First-principles data

compound  symmetry  theory  remark  result
TmN  Fm-3m  GGA-PBEsol  not the ground state  cell volume (Z = 4) 107.4 Å³
AlNiW2  Pmm2  optB88-vdW  -  conventional cell volume (4 atoms) 58.53 Å³
AsGaInP  Cm  r²SCAN  -  unit cell volume 386.8 Å³; number of atoms in the cell 16
CdI2-type CaI2  P-3m1  r2SCAN+D3(BJ)  -  unit-cell volume 121.4 Å³; number of atoms in the cell 3
ReSe4W  P-6m2  PBE+D3(BJ)  -  unit cell volume 116.9 Å³; number of atoms in the cell 6
IrZnZr  Cmcm  r²SCAN  -  unit cell volume 204.5 Å³; number of atoms in the cell 12
IO7ScSe  P3  r²SCAN  -  cell volume V (Z = 1) 163.9 Å³
AgBaCuO5Y  P4mm  GGA-PBE  -  unit cell volume 125.8 Å³; number of atoms in the cell 9
Ti2SiGe3  P2/c  PET-OMat-S (machine-learned potential)  -  cell volume V 188.0 Å³; number of atoms in the cell 12
CoNiSi  F-43m  r²SCAN  doubtful  unit-cell volume (Z = 4) 153.0 Å³
AlAs4BIn2  Amm2  r²SCAN  -  cell volume (Z = 2) 368.0 Å³
CdMg2N2  P-3m1  CHGNet 0.3.0+D3(BJ) (machine-learned potential)  -  conventional cell volume 62.37 Å³; number of formula units Z 1
CdO3SnZn  Imm2  GGA-PBEsol  -  cell volume (Z = 2) 187.0 Å³; volume per atom 15.58 Å³
LiPdSb  F-43m  r2SCAN+rVV10  -  volume of the unit cell 229.6 Å³; number of atoms in the cell 12
Ni2SSe  P-6m2  GGA-PBE  -  unit cell volume 57.87 Å³; number of atoms in the cell 4; volume per atom 14.47 Å³
Mg3MnPd6  P2_1/m  r²SCAN  -  conventional cell volume (20 atoms) 307.2 Å³; volume per atom 15.36 Å³
Ga6Mg5Zn  Immm  GGA-PBEsol  -  unit cell volume 430.9 Å³; number of formula units Z 2; volume per atom 17.95 Å³
half-Heusler BiCoHf  -  GGA-PBEsol  -  unit-cell volume 228.9 Å³; number of formula units Z 4
Sn2GeC  Pm  WC  -  conventional cell volume 336.7 Å³; number of formula units Z 4
Ag7AuCd2Sb  Cm  GGA-PBEsol  -  unit cell volume 392.8 Å³; number of atoms in the cell 22
HfMo3N6W2  P3m1  r²SCAN  -  unit-cell volume 123.7 Å³; number of formula units Z 1; volume per atom 10.31 Å³
Co4Ni3Pt3  P3m1  r²SCAN  -  volume of the unit cell (Z = 1) 124.6 Å³
FeNiSb  P-62m  SevenNet-0 (machine-learned potential)  not the ground state  unit cell volume 135.6 Å³; number of atoms in the cell 9
In3Ru7  C2/m  HSE06  -  cell volume 304.8 Å³; number of atoms in the cell 20; volume per atom 15.24 Å³
hexagonal diamond elemental silicon  P6_3/mmc  r²SCAN  -  conventional cell volume 80.47 Å³; number of atoms in the cell 4
zinc telluride  P6_222  PBE+D3  -  unit cell volume (Z = 3) 155.8 Å³
Ca3ClH5  Cmcm  r²SCAN  -  unit cell volume 494.3 Å³; number of atoms in the cell 36
potassium tetraiodopalladate(II)  I4/mmm  r2SCAN+rVV10  -  cell volume V (Z = 2) 567.3 Å³
Si3Sn  C2/m  PET-OMAD-S (machine-learned potential)  -  unit cell volume 368.7 Å³; number of formula units Z 4
InLa3  I4/mmm  r²SCAN  -  conventional cell volume 260.2 Å³; number of atoms in the cell 8; volume per atom 32.52 Å³
MgTi2Zr  P4mm  r²SCAN  -  unit cell volume 79.96 Å³; number of atoms in the cell 4
FeCoB  Ima2  r²SCAN  -  cell volume V (Z = 4) 106.2 Å³